Calculated properties

rhombohedral Al4C3 (wavelength: 355, thickness: 2000, diameter: 50, bias: 3, gap: HSE06, bands: semilocal) was studied in HSE06, without spin-orbit coupling, where its calculated band gap in the photodiode equals 2.16 eV. BaGa2Se4 (Cccm) was studied in HSE06, with r2SCAN's spin-orbit correction, where its calculated band gap in the photodiode equals 2.67 eV.